At the PET-OMat-S+D3(BJ) (machine-learned potential) level, Y2S2BrI (space group Pmm2) shows a V/N of 30.9 Å^3/atom.
According to r2SCAN, InGaZnO₄ (space group R3m) (remark: without LO-TO splitting) has a highest phonon wavenumber at q = 0 (without LO–TO splitting) of 648 cm⁻¹.
At the r2SCAN, harmonic level, Mg2PtSi (space group P63/mmc) shows a lowest Γ-point optical phonon frequency (r2SCAN, negative if imaginary) of 77 cm⁻¹, a largest vibrational wavenumber at the Brillouin-zone centre (r2SCAN, LO shift omitted) of 337 cm⁻¹, a lowest wavenumber of the cell-doubling phonons calculated with r2SCAN (negative if imaginary) of 54 cm⁻¹, a r2SCAN imaginary soft-mode frequency (most negative value, 0 if none) of 0 cm⁻¹, a max. phonon freq. (r2SCAN) of 415 cm⁻¹ and a mean vibrational frequency from the r²SCAN functional of 216 cm⁻¹.
According to r2SCAN, SrHf₄(AsO₄)₆ (space group R-3) (at 300 K) has a cubic-to-harmonic force ratio in percent at classical thermal displacements of 14.